Simulation summary

r2SCAN with HSE06 band edges predicts that Fe3Be on amorphous SiO2 (remark: a learned potential made the glass; doubtful) has a p-type Schottky barrier of 5.101 eV.